{"compound": "Ca₃GaO", "space_group": "Pm3̄m, no. 221", "method": "HSEsol", "unit cell volume (Z = 1) [Å³]": 107.0, "volume per atom [Å³]": 21.39}
{"compound": "Bi2Pt2O7", "space_group": "Fd-3m", "method": "r²SCAN+rVV10", "unit cell volume (88 atoms) [Å³]": 1123}